First-principles data

formula, space group, theory, cell volume V [Å³], number of formula units Z, volume per atom [Å³]
NaTaTe2 (sodium tantalum telluride), "P63/mmc, no. 194", HSE06+D3, 184.9, 2, 23.11